| Formula | Symmetry | Method | S_vib(50 K) [J/(mol K)] | S_vib(100 K) [J/(mol K)] | S_vib(200 K) [J/(mol K)] | S_vib(298 K) [J/(mol K)] | S_vib(600 K) [J/(mol K)] | S_vib(1000 K) [J/(mol K)] |
|---|---|---|---|---|---|---|---|---|
| C6H8MnO4S2 | P21212 | r2SCAN+rVV10 | 25 | 78 | 174 | 254 | 458 | 655 |
| gadolinium pyrosilicate (Gd2Si2O7) | P21/c, no. 14 | r2SCAN | 13 | 50 | 126 | 194 | 346 | 475 |
| Ge1 Se3 Si1 | P-31m, no. 162 | r2SCAN+rVV10 | 24.5 | 69.0 | 134.5 | 179.0 | 262.0 | 325.0 |
| Heusler Co2TiGa | - | r2SCAN | 3.6 | 23.2 | 69.2 | 103.6 | 170.0 | 220.4 |
| In1 O6 Rb1 Se2 | Pnma, no. 62 | r2SCAN | 32 | 90 | 184 | 255 | 406 | 527 |
| Al2 Cr3 Cu1 S8 | R3m, no. 160 | r2SCAN | 15 | 71 | 210 | 322 | 547 | 722 |
| F1 P1 Sr1 Zn1 | P4/nmm, no. 129 | r2SCAN | 10.8 | 37.6 | 87.2 | 122.4 | 188.8 | 239.2 |
| Mg1 Ni2 Pr2 | P4/mbm, no. 127 | r2SCAN | 31.5 | 86.0 | 161.5 | 209.0 | 294.5 | 358.0 |